Calculated properties

Y-Ag-In compound YAgIn₃ (I4mm) / r2SCAN meta-GGA / energy above the convex hull: 116 meV atom⁻¹ / energy of cohesion: 3.14 eV atom⁻¹ / total DOS at the Fermi energy: 0.20 per eV per atom / Sommerfeld parameter γ from the bare DOS at EF: 2.40 mJ/(mol K²) / ρ_calc: 7.40 g/cm³